Computed values

[r2SCAN] YNi3Ge2 (No. 12): cell volume V (Z = 6) = 531.7 Å³
[PBEsol] Cs2Pt3S2Se2 (No. 42): volume of the conventional unit cell (36 atoms) = 990.3 Å³
[r2SCAN] CaBi3 (No. 225): unit cell volume = 505.6 Å³, number of formula units Z = 4, volume per atom = 31.60 Å³
[r2SCAN] NaMn4P3 (No. 107): cell volume (16 atoms) = 320.3 Å³
[r²SCAN+SOC] Ti2HfMo2 (No. 166): volume of the conventional unit cell (hexagonal axes) = 258.3 Å³, number of formula units Z = 3
[r2SCAN] SrMgGe (No. 129): unit cell volume (6 atoms) = 157.0 Å³
[SevenNet-l3i5 (machine-learned potential)] TaNbO5 (No. 8): cell volume (Z = 2) = 201.7 Å³
[PBEsol] BaSrCa2S8 (P422): unit cell volume = 268.8 Å³, number of formula units Z = 1, volume per atom = 22.40 Å³
[HSE06] RbAgC2 (No. 123): unit cell volume (4 atoms) = 110.3 Å³
[PET-MAD-S 1.6 (machine-learned potential)] YScAu2Sn2 (No. 156): cell volume (Z = 1) = 135.3 Å³, volume per atom = 22.55 Å³
[r²SCAN+rVV10] Ba4CaTe5 (No. 166): unit cell volume (hexagonal axes) = 1224 Å³, number of formula units Z = 3
[r²SCAN+U] double perovskite Sr2CoNbO6 (No. 225): unit-cell volume = 469.2 Å³, number of formula units Z = 4
[MACE-MPA-0 (machine-learned potential)] Ba2SrUO6 (R-3): unit-cell volume (hexagonal axes) = 541.0 Å³, number of formula units Z = 3, volume per atom = 18.03 Å³
[LDA] GaSb (No. 129): unit cell volume (Z = 2) = 90.39 Å³
[r2SCAN] SnCGeSi5 (Pmm2): volume of the unit cell = 153.0 Å³, number of atoms in the cell = 8
[r²SCAN+rVV10] ScTiCo4 (No. 216): unit cell volume (24 atoms) = 295.2 Å³, volume per atom = 12.30 Å³
[r2SCAN] TiRuRhSn (No. 216): conventional cell volume = 247.9 Å³, number of formula units Z = 4
[r2SCAN] Sr2Al2O5 (No. 46): conventional cell volume = 447.1 Å³, number of formula units Z = 4, volume per atom = 12.42 Å³
[PBE] K2AgBi (No. 63): conventional cell volume (16 atoms) = 592.0 Å³
[PBEsol] DyPtPb (F-43m) (remark: not the ground state): unit-cell volume (12 atoms) = 296.0 Å³, volume per atom = 24.66 Å³
[MACE-MPA-0 (machine-learned potential)] YWAs3 (No. 11): conventional cell volume (10 atoms) = 300.8 Å³, volume per atom = 30.08 Å³
[MACE-MPA-0 (machine-learned potential)] HfPbO4 (No. 65): cell volume = 164.6 Å³, number of formula units Z = 2
[r2SCAN] Li4Ag2Sb4S9 (No. 12): unit cell volume = 872.1 Å³, number of formula units Z = 2
[LDA] empressite (AgTe) (remark: it relaxed far from the starting structure): unit cell volume (Z = 16) = 783.0 Å³
[r2SCAN] Y16CuSi11 (P-4): unit-cell volume (28 atoms) = 679.0 Å³
[r2SCAN] Y5ScPt3Pd3 (No. 44): unit cell volume (24 atoms) = 495.7 Å³
[r²SCAN+U] TlUF6 (No. 225): cell volume = 920.3 Å³, number of formula units Z = 4
[SevenNet-0+D3(BJ) (machine-learned potential)] Sr6GeO8 (Fm-3m): cell volume V = 1002 Å³, number of atoms in the cell = 60
[PET-OMat-S (machine-learned potential)] Ta3VCr2Co2 (No. 107): unit cell volume = 224.1 Å³, number of formula units Z = 2, volume per atom = 14.01 Å³
[r²SCAN+U] K2MnF5 (No. 123): unit-cell volume (8 atoms) = 137.0 Å³
[PBEsol+D3] rock-salt CaS: volume of the conventional unit cell = 175.9 Å³, number of atoms in the cell = 8
[r2SCAN] Fe3Al9Si (P63/mmc): conventional cell volume (26 atoms) = 357.2 Å³, volume per atom = 13.74 Å³